Simulation summary

Q: What does r2SCAN with HSE06 band edges give for RhIn on Si(110) (remark: this method failed its lab check)?
A: The electron barrier is 0.70 eV and the hole barrier is 0.42 eV.

Task: estimate the r2SCAN result for UCoH6 (R-3m, No. 166).
Answer: quadrupole coupling size (H) 0.065 MHz and highest NQR line (H) 0.057 MHz

Task: estimate the DD-r2SCANH result for a Sb substitutional on Si (site 5 of 5) in triclinic CaSi2O5 (1 out of 8) (remark: doubtful).
Answer: calculated widest gap near the Fermi level 3.711 eV

Task: estimate the r2SCAN + SOC result for holes in double perovskite Ba2ScTaO6 (Fm-3m, No. 225).
Answer: Seebeck coefficient at 300 K (doping 1e+18 per cm³) 747 μV/K, Seebeck coefficient at 300 K (doping 1e+19 per cm³) 549 μV/K, Seebeck coefficient at 300 K (doping 1e+20 per cm³) 352 μV/K and Seebeck coefficient at 300 K (doping 1e+21 per cm³) 166 μV/K

Task: estimate the r2SCAN result for TaNiAs (Pnma, No. 62).
Answer: bulk modulus 208 GPa

Q: What does r2SCAN + SOC give for Ba2ZnBiP (P21/m, No. 11) (remark: The undoped crystal's own electrons and holes change the coefficient by 10 μV/K or more up to 10¹⁸ per cm³ at 600 K and up to 10¹⁹ at 900 K, and the second set's often at heavier doping and lower temperature too. Those values hang on the gap, and on giving electrons and holes the same relaxation time. r2SCAN usually makes a gap too narrow. HSE06 gives these bands a gap of 0.64 eV)?
A: The undoped conductivity over relaxation time (third, 300 K) is 0.00031 ×10¹⁸ per Ω m s, the undoped conductivity over relaxation time (third, 600 K) is 0.048 ×10¹⁸ per Ω m s and the undoped conductivity over relaxation time (third, 900 K) is 0.29 ×10¹⁸ per Ω m s.

Q: What does r2SCAN+SOC give for ScVB4 (Immm, No. 71)?
A: The density of states within about 0.2 eV of the Fermi level is 0.178 states/eV per atom.

Q: What does r2SCAN with HSE06 band edges give for an O substitutional on F in Rb2NaAl6F21 (C2, No. 5) (direct coordinates 0.03 0.65 0.29, Wyckoff symbol 4c) (remark: By its imaginary polar vibration the perfect crystal would distort at 0 K, and these numbers are for the undistorted form)?
A: The transition level above valence band (+1/0) is 1.46 eV, the transition level below conduction band (+1/0) is 8.10 eV, the transition level above valence band (0/-1) is 4.33 eV and the transition level below conduction band (0/-1) is 5.23 eV.

Task: estimate the r2SCAN + SOC result for BaAuSb (P63/mmc) (remark: The undoped crystal's own electrons and holes change the coefficient by 10 μV/K or more up to 10²⁰ per cm³ at 300 K, up to 10²⁰ at 600 K and up to 10²⁰ at 900 K, and the second set's often at heavier doping and lower temperature too. Those values, of which some even have their sign reversed, hang on the overlap, and on giving electrons and holes the same relaxation time. r2SCAN can close a real gap).
Answer: undoped conductivity over relaxation time (300 K) 15 ×10¹⁸ per Ω m s, undoped conductivity over relaxation time (600 K) 18 ×10¹⁸ per Ω m s and undoped conductivity over relaxation time (900 K) 22 ×10¹⁸ per Ω m s

Task: estimate the r2SCAN+U result for K6Co2O7 (P21/c, No. 14).
Answer: elastic constant (C44) 21.2 GPa, elastic constant (C55) 18.1 GPa, elastic constant (C66) 21.5 GPa, elastic constant (C15) 1.9 GPa, elastic constant (C25) 2.7 GPa and elastic constant (C35) 1.9 GPa

Task: estimate the r2SCAN+U result for MgCr2O2(PO4)2 (P-1).
Answer: bulk modulus 121 GPa

Task: estimate the PET-MAD-S 1.6 (machine-learned potential) result for Ba2SnSTe2Se (Immm).
Answer: bulk modulus 36 GPa

Q: What does r2SCAN+rVV10 shifted to the HSE06 gap give for PtGeO4 (C2/m, No. 12)?
A: The onset of direct absorption at 1 per μm is 4.18 eV, the calculated onset above band gap is 0.64 eV, the onset of direct absorption at 10 per μm is 4.40 eV, the direct absorption at 589 nm is 0.00 per μm and the efficiency of an ideal solar cell 0.5 μm thick by direct absorption is 0.0 %.

Q: What does Boltzmann equation in r2SCAN give for ZnBe2Te3 (Cc)?
A: The share of the lattice thermal conductivity that is tunnelling between modes at 300 K by the Boltzmann equation in r2SCAN is 0.58 %, the ratio of the lattice thermal conductivity in r2SCAN at 300 K in the best direction to that in the worst is 1.16, the lattice thermal conductivity in r2SCAN at 300 K in the worst direction is 16.06 W/(m K), the mean width of the phonons, as a share of their frequency, in r2SCAN at 300 K is 0.5 % and the mean lattice thermal conductivity at 300 K by the Boltzmann equation in r2SCAN is 17.47 W/(m K).

Q: What does HSE06 + SOC give for negative charge carriers (e⁻) in Bi3(TeO6)(BO3) (P63, No. 173)?
A: The highest power factor over relaxation time (300 K) is 6.5 ×10¹⁰ W/(m K² s), the highest power factor over relaxation time (600 K) is 14 ×10¹⁰ W/(m K² s) and the highest power factor over relaxation time (900 K) is 19 ×10¹⁰ W/(m K² s).

Task: estimate the r2SCAN+U+rVV10 result for A-site-ordered perovskite NdCu3Fe4O12 (remark: 4f moments left out).
Answer: net magnetic moment 0.00 μB/atom